[PBEsol+D3(BJ)] BaSbO₃ (C2/m, no. 12): unit-cell volume = 297.9 Å³, number of atoms in the cell = 20
[DFT-PBEsol] Li₂B₂ZrO₆ (R3̄m, no. 166): unit-cell volume (hexagonal axes) = 364.7 Å³, number of formula units Z = 3